Computed values

Ga2 Mg3 Se6 (C2), carriers: electrons
functional: HSE
m_e* (HSE06, lightest direction): 0.20 m₀
HSE06 electron effective mass along the heaviest direction: 0.23 m₀
assured HSE06 electron DOS effective mass: 0.20 m₀
electron Fermi-surface complexity factor calculated with the HSE06 hybrid functional: 1
assured HSE06 conduction-band complexity factor: 1
HSE06 minimum direct CB1–CB2 splitting near the CBM: 1.06 eV